Crystal  Space group  Theory  Result
Na3O3N  I4cm, tetragonal  r2SCAN  electron density of states mass 24 m_e; effective density of conduction states at 300 K 3e+21 per cm³; distance to the next conduction band 0.00 eV; hole mass 6.5 m_e; hole density of states mass 13 m_e; effective density of valence states at 300 K 1.2e+21 per cm³
CdCuRb2F6  P4/mmm, tetragonal  r2SCAN  electron density of states mass 21 m_e; effective density of conduction states at 300 K 2.3e+21 per cm³; distance to the next conduction band of its spin 1.85 eV; hole mass 2.3 m_e; hole density of states mass 3.0 m_e; effective density of valence states at 300 K 1.3e+20 per cm³
Hf2MgNa2S6  C2/m, monoclinic  r2SCAN  electron density of states mass 1.0 m_e; effective density of conduction states at 300 K 2.7e+19 per cm³; distance to the next conduction band 0.43 eV; hole mass 0.80 m_e; hole density of states mass 2.0 m_e; effective density of valence states at 300 K 7.2e+19 per cm³
ErMoB4  Pbam  r2SCAN  electron density of states mass 1.7 m_e; effective density of conduction states at 300 K 5.6e+19 per cm³; distance to the next conduction band 0.02 eV; hole mass 0.47 m_e; hole density of states mass 1.6 m_e; effective density of valence states at 300 K 5.3e+19 per cm³